Computed values

RbBS2 (R-3c); r2SCAN+rVV10; magnetic moment per atom 0.00 μ_B/atom
cubic Sc<sub>2</sub>IrCo (#225); LAK; magnetic moment per atom 0.05 μ_B/atom
cubic BeZnC (#216); DFT (r2SCAN); magnetic moment per atom 0.00 μ_B/atom
orthorhombic Sc<sub>3</sub>Co<sub>2</sub>Si<sub>2</sub> (#57); DFT (r2SCAN); magnetic moment per atom 0.05 μ_B/atom
monoclinic CrTa<sub>6</sub>O<sub>16</sub> (#6); DFT (r2SCAN); magnetic moment per atom 0.00 μ_B/atom
triclinic VHBrCl<sub>6</sub> (#1); r2SCAN+rVV10; magnetic moment per atom 0.00 μ_B/atom
monoclinic Li<sub>4</sub>GeTcO<sub>6</sub> (#5); DFT (r2SCAN); magnetic moment per atom 0.00 μ_B/atom
orthorhombic TaIrSi (#62); DFT (r2SCAN); magnetic moment per atom 0.00 μ_B/atom